compound & symmetry & case & method & remark & result \\
\hline
BaSn5Te6 & C2/m & - & r²SCAN+rVV10 & - & nearest-neighbour bond length d(Sn–Te) 3.10 Å; nearest-neighbour bond length d(Ba–Te) 3.37 Å \\
tristrontium silicate & P-43m, no. 215 & - & DFT-PBEsol & - & effective mass of electrons 0.40 mₑ \\
Ag2GaBS4 & I-4, no. 82 & - & DFT-PBEsol & - & lowest optical-branch frequency at the BZ center (negative for an imaginary mode) 33.05 cm-1 \\
Bi3ScO6 & R-3, no. 148 & Pb atom occupying a Bi lattice site & hybrid DFT (HSE06) & - & trap level E_t − E_v (1-/1+) 1.00 eV; trap depth E_c − E_t (1-/1+) 2.46 eV \\
ordered Mg0.2Cd0.4Zn0.4Se & I-4m2, no. 119 & - & optB88-vdW & - & effective mass of electrons 0.09 mₑ \\
IrSbBr6 & C2 & - & r²SCAN+SOC & - & spin-splitting energy ΔE (VB) 320 meV; CB spin splitting 23 meV; spin-splitting parameter α of the conduction band 0.13 eV Å \\
CuIn2PuO8 & P-1, no. 2 & - & r²SCAN+U & - & formation energy from the elements -1.76 eV atom⁻¹ \\
Zr(C2O4)(OH)2 & C2/c & at 300 K & DFT (r2SCAN) & - & 3rd-order/2nd-order force ratio in percent for thermal displacements with classical statistics 13 \\
cubic zinc sulphide & - & - & hybrid DFT (HSE06) & - & net spin moment 0.00 μ_B/atom \\
Cd6S2SeTe3 & Cm, no. 8 & +2% biaxial strain in the (001) plane & AM05 & - & theoretical band gap 0.47 eV \\
tetragonal erbium phosphate & - & Mg atom occupying an Er lattice site & DD-RSH-CAM & further charges may be stable; 4f levels left out & acceptor ionization energy (1-/0) 2.03 eV; trap depth E_c − E_t (1-/0) 8.08 eV \\
IrGe4(0001) deposited on thallium iodide (010) & - & - & r²SCAN+rVV10 with HSE06 band edges & this method failed a lab check: a barrier's change between two metals on one substrate & p-type Schottky barrier 1.32 eV \\
Ca2NI & P63/mmc, no. 194 & at 300 K & DFT (r2SCAN) & - & upper cut-off frequency enclosing 50% of the integrated spectral thermal conductivity κ(ω) 63 cm-1; upper cut-off frequency enclosing 90% of the integrated spectral thermal conductivity κ(ω) 193 cm-1 \\
LaZr2Ga2 & I4/mmm, no. 139 & - & MS-PBEl & - & formation energy from the elements -0.47 eV atom⁻¹ \\
Cs2Hg3Se4 & Ibam, no. 72 & - & r²SCAN+rVV10 & - & electron density-of-states effective mass 0.24 mₑ; effective DOS N_c (T = 300 K) 2.9e+18 cm^-3; energy separation to the next conduction band 0.64 eV; hole effective mass 2.7 mₑ; valence band DOS mass 4.7 mₑ; effective density of states in the valence band at 300 K 2.5e+20 cm^-3 \\
Sr2CaTe3 & Immm, no. 71 & at 300 K & r²SCAN+rVV10 & - & κ_L ∥ a (within one 100 nm grain) 4.4 W/mK; lattice thermal conductivity κ_L of an individual 100 nm crystallite along the b axis 5.2 W/mK; c-axis κ_ph within one 100 nm crystallite 3.8 W/mK \\
C12H10Ho2O16 & P-1, no. 2 & - & r²SCAN+rVV10 & - & hole mass along an axis tilted 22° from [1−1−1] 2.5 mₑ; hole mass along an axis tilted 7° from [111] 5.1 mₑ \\
La2Pb2S3OCl2 & Pm, no. 6 & - & DFT-PBEsol & - & lowest optical-branch frequency at the BZ center (negative for an imaginary mode) 29.20 cm-1; mean electronic dielectric constant ε_∞ 5.191; directionally averaged long-wavelength refractive index 2.278 \\
Hg3BiClI2 & Pm, no. 6 & on the lattice of Cd3BiClI2 & DFT (r2SCAN) & doubtful & lowest optical-branch frequency at the BZ center (negative for an imaginary mode) -38.78 cm-1 \\
MnSc2SnO6 & R3 & at 600 K & r²SCAN+U & - & median phonon MFP for thermal transport 31 nm; median group speed of heat-conducting phonon modes 3.6 km s⁻¹; median τ of heat-carrying phonons 6.4 ps \\
InH2F5 & P21/m, no. 11 & (001)-oriented surface & HSE06, as a correction to r²SCAN+rVV10 & - & surface ionisation energy calculated with HSE06 11.63 eV; E_vac − E_CBM (HSE06, most stable face) 4.48 eV \\
Ca3Sc2O6 & I4/mmm, no. 139 & on the lattice of Ca3Al2O6 & DFT-PBEsol & - & lowest optical-branch frequency at the BZ center (negative for an imaginary mode) 51.79 cm-1; mean electronic dielectric constant ε_∞ 4.325; directionally averaged long-wavelength refractive index 2.080; refractive index difference n_e − n_o -0.022 \\
LiNiSnO4 & Imma, no. 74 & (001)-oriented surface & DFT (r2SCAN) & - & specific surface energy 1.04 J/m2 \\
VMo4 & C2/m, no. 12 & - & DFT (r2SCAN) & - & single-crystal elastic constant C46 -33.5 GPa \\
Zr2N2Te & Immm, no. 71 & +2% biaxial strain in the (001) plane & r²SCANh & - & strong-absorption edge at α = 10 × 10⁴ cm⁻¹ 2.959 eV; optical reflectivity at a wavelength of 589 nm 27.61 %; 589 nm refractive index 3.214; extinction coefficient k at 589 nm 0.049; 193 nm refractive index 2.010; extinction coefficient k at 193 nm 1.524 \\
silicon carbide (110) [F-43m] on magnesium sulfide (100) & - & - & r²SCAN+rVV10 & - & work of separation W_sep 0.62 J/m2; closest atomic contact across the interface 2.18 Å; interface dipole potential 0.60 eV \\
Ti4PS5 & C2/m & - & DFT (r2SCAN) & - & single-crystal elastic constant C46 -10.6 GPa \\
SrTi3O7 & P21/m, no. 11 & (11-1)-oriented surface & DFT (r2SCAN) & - & specific surface energy 0.98 J/m2 \\
TiVCo2 & P4/mmm, no. 123 & - & DFT (r2SCAN) & - & 3d-projected local density of states at the Fermi level per eV per titanium atom 0.54; 3d-projected local density of states at the Fermi level per eV per vanadium atom 0.90; 3d-projected local density of states at the Fermi level per eV per cobalt atom 0.19 \\
C15H19ClN2Pd & P-1 & - & r²SCAN+rVV10 shifted to the HSE06 gap & - & static refractive index n(0) 1.79; electronic dielectric constant 3.20; 589 nm refractive index 1.83; Δn(λ → ∞) 0.182; Δn at 589 nm 0.202; Abbe value 24 \\
Zn2ScSbO6 & R3, no. 146 & temperature: 300 & hybrid DFT (HSE06) & - & lattice thermal conductivity along the c axis at 300 K (BTE, HSE06) 4.56 W/mK \\
Nb2W2O11 & R-3m & - & DFT (LDA) & doubtful: it includes the strain energy of another functional's geometry & formation energy from the elements -2.54 eV atom⁻¹ \\